Simulation summary

formula  symmetry  functional  remark  result
Cd5SSeTe3  Cm  Stillinger-Weber (force field)  -  unit cell volume 613.8 Å³; number of atoms in the cell 20
Cu2SSe  P3m1, trigonal  MACE-MPA-0 (machine-learned potential)  -  unit cell volume (12 atoms) 225.5 Å³
MgSnO2F2  Pca21, orthorhombic  r²SCAN  -  unit cell volume 277.2 Å³; number of formula units Z 4
Al3GaN4  P-43m  GGA-PBEsol  -  unit cell volume (8 atoms) 85.60 Å³
K2Cu2HfS4  C222, orthorhombic  r2SCAN+rVV10  -  unit cell volume (18 atoms) 403.9 Å³
TiS  P63/mmc  GGA-PBEsol  -  unit cell volume 57.07 Å³; number of formula units Z 2; volume per atom 14.27 Å³
alpha-NaVO3  C2/c  PBE+U  -  unit cell volume 601.2 Å³; number of formula units Z 8
uranium dinitride (UN2)  Fm-3m, cubic  GGA-PBE  -  unit cell volume (12 atoms) 147.0 Å³
Cr2MnRu  P4mm, tetragonal  r²SCAN  -  unit cell volume 53.76 Å³; number of formula units Z 1
TiGeO4  I41/a, tetragonal  r2SCAN+D3(BJ)-ATM  -  unit cell volume (Z = 4) 225.6 Å³
zincblende cadmium sulfide  -  GGA-PBEsol  -  unit cell volume (8 atoms) 197.6 Å³
InSiTe2S  C2, monoclinic  SevenNet-l3i5+D3(BJ) (machine-learned potential)  -  unit cell volume 549.2 Å³; number of atoms in the cell 20; volume per atom 27.46 Å³
Ta5MoCN5  P3m1, trigonal  HSE  -  unit cell volume 127.9 Å³; number of formula units Z 1
TeSe2  C2, monoclinic  vdW-DF-cx  -  unit cell volume (6 atoms) 164.5 Å³; volume per atom 27.42 Å³
LuScSi  I4/mmm  BEEF-vdW  -  unit cell volume 260.8 Å³; number of formula units Z 4
Cu2OF2  C2/m  rev-vdW-DF2  -  unit cell volume 234.6 Å³; number of formula units Z 4
C16H8Te3  P212121, orthorhombic  rVV10  -  unit cell volume 1439 Å³; number of atoms in the cell 108; volume per atom 13.33 Å³
MgAg2Zn  P4/mmm  PET-OMAD-S (machine-learned potential)  -  unit cell volume (4 atoms) 65.12 Å³
NiGeS2  P-3m1, trigonal  GGA-PBEsol  -  unit cell volume 61.03 Å³; number of formula units Z 1
PtNiAl2  I-4m2  HSE03  -  unit cell volume (8 atoms) 105.6 Å³
WMo3  R-3m, rhombohedral  r²SCAN  -  unit cell volume (hexagonal axes) 189.2 Å³; number of formula units Z 3
PuHICl  R3m, rhombohedral  r2SCAN+rVV10  -  unit cell volume (hexagonal axes, Z = 3) 291.6 Å³
Au3Bi3In2Sn  P3m1, trigonal  PBE+D3(BJ)  -  unit cell volume 236.5 Å³; number of atoms in the cell 9
Nb6AlGa  Pm-3  r²SCAN  -  unit cell volume (8 atoms) 138.0 Å³
Co2AgCu3  P4/mmm, tetragonal  r²SCAN  -  unit cell volume 74.14 Å³; number of atoms in the cell 6; volume per atom 12.36 Å³
MoF3  Pm-3m  DFT-LDA  doubtful  unit cell volume 61.49 Å³; number of atoms in the cell 4; volume per atom 15.37 Å³
RbLuZnSe3  Cmcm, orthorhombic  r2SCAN+rVV10  -  unit cell volume (Z = 4) 651.6 Å³
Mg3Nd  Fm-3m, cubic  SevenNet-0 (machine-learned potential)  -  unit cell volume 407.5 Å³; number of atoms in the cell 16
Cu4Mn5F18  C2  r²SCAN  -  unit cell volume (54 atoms) 656.1 Å³
Pd5CaSe  P4/mmm, tetragonal  GGA-PBEsol  -  unit cell volume (7 atoms) 116.1 Å³; volume per atom 16.59 Å³
TiCd  P4/nmm, tetragonal  r²SCAN  -  unit cell volume 75.28 Å³; number of atoms in the cell 4
In4AlN5  Cm, monoclinic  PET-OMat-S (machine-learned potential)  -  unit cell volume 296.8 Å³; number of formula units Z 2; volume per atom 14.84 Å³